Calculated properties

DFT (r2SCAN) run on rock-salt GeSe finished: unit cell volume = 177.4 Å³, number of formula units Z = 4, volume per atom = 22.18 Å³
rev-vdW-DF2 run on lithium gallium carbide LiGaC (space group F-43m) finished: unit cell volume = 123.9 Å³, number of atoms in the cell = 12
DFT (PBE) run on manganese cadmium germanide MnCd₂Ge (space group P-42m) finished: unit cell volume = 308.8 Å³, number of formula units Z = 4
r²SCAN+rVV10 run on cesium potassium gold antimonide Cs₃K₂AuSb₂ (space group R-3m) finished: unit cell volume (hexagonal axes) = 960.5 Å³, number of formula units Z = 3
DFT (PBEsol) run on SrPb3F8 (space group Pm-3m) finished: unit cell volume (12 atoms) = 201.5 Å³
PET-OMat-S (machine-learned potential) run on ZrIn₈ intermetallic (space group I4/mmm) finished: unit cell volume (18 atoms) = 460.1 Å³, volume per atom = 25.56 Å³
PET-OMat-S (machine-learned potential) run on orthorhombic ZnSb (space group Pbca) finished: unit cell volume (Z = 8) = 404.0 Å³
DFT (r2SCAN) run on MnCo₂Pt intermetallic (space group P4/mmm) finished: unit cell volume (Z = 1) = 52.48 Å³
r²SCAN+rVV10 run on indium aluminum niobium selenide InAlNbSe₅ (space group C2/m) finished: unit cell volume = 776.6 Å³, number of atoms in the cell = 32
PET-OMAD-S (machine-learned potential) run on wurtzite BeTe (space group P63mc) finished: unit cell volume (4 atoms) = 88.52 Å³, volume per atom = 22.13 Å³
DFT (r2SCAN) run on Zr₂Ni₂Be₁₅ intermetallic (space group R-3m) finished: unit cell volume (hexagonal axes) = 550.6 Å³, number of formula units Z = 3
SevenNet-0 (machine-learned potential) run on lithium silver oxide LiAgO (space group P-42m) finished: unit cell volume (12 atoms) = 184.5 Å³
DFT (PBEsol) run on ytterbium nickel silicide YbNi₂Si₂ (space group I4/mmm) finished: unit cell volume = 146.1 Å³, number of atoms in the cell = 10, volume per atom = 14.61 Å³
DFT (r2SCAN) run on LiNbO₈P₂ (space group C2/m) finished: unit cell volume (24 atoms) = 402.2 Å³
HISS+SOC run on C₃Mo₄Si (space group Pmm2) finished: unit cell volume = 89.29 Å³, number of atoms in the cell = 8, volume per atom = 11.16 Å³
DFT (PBEsol) run on Mn₅Fe₄Rh intermetallic (space group P4/mmm) finished: unit cell volume (10 atoms) = 111.6 Å³, volume per atom = 11.16 Å³